| formula | symmetry | case | experiment | functional | calculated VBM–CBM gap [eV] |
|---|---|---|---|---|---|
| monoclinic niobium ditelluride | C2/m | under biaxial strain of +1.6% in the (001) plane, other dimensions fixed | unstrained NbTe2 (C2/m): band gap = 0 eV (a metal, no gap) | optB88-vdW | 0.00 |